Task: estimate the r²SCAN shifted to the HSE06 gap result for monoclinic Bi2O3.
Answer: long-wavelength refractive index 2.39, ion-clamped dielectric constant 5.71, refractive index at 589 nm 2.51, optical birefringence (λ → ∞) 0.110, birefringence Δn at 589 nm 0.124 and constringence 16
In the lab, it shows a refractive index of 2.42 (α (bismite), at 589 nm).

Task: estimate the HISS+SOC result for ScAgTe2 (space group R3m, #160).
Answer: calculated min. direct gap 1.942 eV

Q: What does DFT (r2SCAN) give for ZrNiIn (space group P-62m, #189)?
A: The formation energy per atom is -0.48 eV per atom.

Q: What does DFT (r2SCAN) give for Pt5InAs (space group P4/mmm, #123)?
A: The elastic tensor component C11 is 280 GPa, the elastic tensor component C12 is 192 GPa, the elastic tensor component C13 is 163 GPa, the elastic tensor component C33 is 296 GPa, the elastic tensor component C44 is 64.2 GPa and the elastic tensor component C66 is 100 GPa.

Task: estimate the MS-B86bl result for the (100) surface plane of Np (space group P4/nmm, #129) (6.8 Å film).
Answer: electronic DOS in a window of about ±0.2 eV centered on the Fermi energy 3.166 states/eV per atom

Task: estimate the DFT (r2SCAN) result for Sc3Ni2Cu (space group P4/mmm, #123).
Answer: hyperbolic bandwidth 0.00 eV and mean interband ε″ (800–2500 nm) 17

Task: estimate the PBEsol with spin–orbit coupling result for Hf3Se2 (space group I4/mmm, #139).
Answer: electron-phonon coupling strength 0.29, relative contribution of the three lowest phonon branches to λ 54 %, superconducting Tc 0.00 K, anisotropic superconducting transition temperature 0.00 K, electronic specific heat coefficient γ including electron-phonon enhancement 5.0 mJ/(K² mol of formula units) and N(EF) for both spins 0.33 per eV per atom

Q: What does DFT (r2SCAN) give for CuNbF6 (space group R-3)?
A: The copper electric field gradient (Vzz) is 0.032 ×10²¹ V/m², the EFG asymmetry parameter η at the Cu site is 0.00, the abs(CQ) for Cu is 0.169 MHz, the highest ν_NQR(Cu) is 0.085 MHz, the niobium electric field gradient (Vzz) is 0.21 ×10²¹ V/m² and the EFG asymmetry parameter η at the Nb site is 0.00.

Task: estimate the DFT (r2SCAN) result for NaNi2S3 (space group P-3m1, #164).
Answer: volume per atom 18.2 Å³/atom

Q: What does r²SCAN+U and HSE06 give for cubic RbNiF3 (space group Pm-3m, #221)?
A: The static k value is 5.8.

Q: What does DFT (r2SCAN) give for HfZnGe (space group I4/mmm, #139)?
A: The D(EF) is 0.33 per eV per atom.

Task: estimate the r²SCAN+U result for CuFeAu2O6 (space group C2/c, #15).
Answer: G 67.9 GPa, Young's modulus E 175 GPa, Poisson's coefficient ν 0.29, mass density 8.74 g/cm³, bulk modulus of elasticity 134 GPa and AU 0.60

Q: What does r²SCAN+rVV10 give for NbS2Br2 (space group P-1, #2)?
A: The elastic tensor component C11 is 98.6 GPa, the elastic tensor component C12 is 19.8 GPa, the elastic tensor component C13 is 8.6 GPa, the elastic tensor component C22 is 88.9 GPa, the elastic tensor component C23 is 7.4 GPa and the elastic tensor component C33 is 27.4 GPa.

Task: estimate the DFT (r2SCAN) result for Ag2PbSiS4 (space group I222, #23).
Answer: E_hull 11 meV/atom, E_coh per atom 3.66 eV per atom, mass density 5.49 g/cm³ and ΔHf (incl. SOC) -0.494 eV per atom

Task: estimate the r²SCAN+rVV10 result for C8H6O5Zn (space group C2/c, #15).
Answer: valence-band separation Ev1 − Ev2 0.26 eV

Q: What does DFT (r2SCAN) give for Sr3Lu2Fe2Nb2As2N6S (space group I4/mmm, #139)?
A: The E(lowest non-FM order) − E(FM) is -337 meV per magnetic atom.

Task: estimate the DFT (r2SCAN) result for Hf8Zn (space group I4/mmm) (at 3 GPa).
Answer: volume per atom 20.7 Å³/atom

Q: What does MACE-MPA-0 (machine-learned potential) give for RhNiP (space group P-62m)?
A: The formation energy per atom is -0.61 eV per atom.

Task: estimate the r²SCAN+rVV10 result for C14H13NOS (space group P2_1, #4).
Answer: volume per atom 9.6 Å³/atom

Task: estimate the DFT (r2SCAN) result for BaSrAg (space group Pbca, #61).
Answer: avg. Bader charge (Ba) 0.93 e, avg. Bader charge (Sr) 1.04 e and avg. Bader charge (Ag) -1.97 e

Q: What does DFT (PBEsol) give for Y2ScAlO6 (space group R-3, #148) (+0.8% uniaxial strain along [0001])?
A: The static k value is 24.8.

Q: What does DFT (r2SCAN) give for TiTaN (space group P3m1)?
A: The G is 134 GPa and the Young's modulus E is 341 GPa.

Task: estimate the r²SCAN+U result for Sr2CoNpO6 (space group P2_1/c, #14).
Answer: fully spin-polarised energy range at the top of the valence band 0.10 eV and energy separation between the spin-up and spin-down conduction band minima 0.18 eV

Q: What does r²SCAN+rVV10 give for BaAg2SiSe4 (space group I222, #23)?
A: The mass-specific isochoric heat capacity at 298 K is 0.270 kJ/(kg K).